First-principles data

The (Si$_{\mathrm{Hf}}$ + Ta$_{\mathrm{Hf}}$) complex in ferroelectric orthorhombic hafnium oxide was studied in r²SCAN (remark: some electrons of Si_Hf–Ta_Hf(-6) may be the host's own; Si_Hf–Ta_Hf(-6) may not be converged; the host may rearrange around Si_Hf–Ta_Hf(-6)), where its metastable transition level above valence band (-5/-6) equals 4.94 eV.